When C13H16O4 (P21) is calculated with r²SCAN+rVV10, the effective mass of electrons is 10.00 mₑ.